DFT results

r2SCAN+rVV10 gives Ag<sub>2</sub>Te<sub>3</sub>Zr (P2<sub>1</sub>/m) an exfoliation energy of 18.6 meV Å⁻², an exfoliation energy E<sub>exf</sub> of 78 meV atom⁻¹, an ionisation energy of the monolayer of 4.85 eV and an electron affinity E<sub>EA</sub> of the free-standing monolayer of 4.45 eV. r2SCAN+rVV10 predicts that Br<sub>4</sub>KOV (C2) has an exfoliation energy of 14.9 meV Å⁻², an exfoliation energy E<sub>exf</sub> of 64 meV atom⁻¹, an ionisation energy of the monolayer of 7.10 eV and an electron affinity E<sub>EA</sub> of the free-standing monolayer of 6.22 eV. r2SCAN+rVV10 gives Bi<sub>2</sub>OS<sub>2</sub> (C2/m) an exfoliation energy of 27.5 meV Å⁻², an exfoliation energy E<sub>exf</sub> of 119 meV atom⁻¹ and an ionisation energy of the monolayer of 5.49 eV. r2SCAN+D4 gives Ga2Se3 (R-3m) an exfoliation energy of 17.6 meV Å⁻² and a non-dispersion part of the exfoliation energy of 3.74 meV Å⁻².